Calculated properties

Q: What does r²SCAN give for BaF8Sc2 (C2) (remark: without LO-TO splitting)?
A: The maximum zone-center phonon frequency (no LO-TO splitting) is 568 cm^-1.